D019 WCo$_3$ (P6$_3$/mmc), Ba in dilute solid solution by r2SCAN meta-GGA (remark: it replaces W; with a chemical potential of 0.0 eV for the replaced atom) -> heat of solution from its element 5.44 eV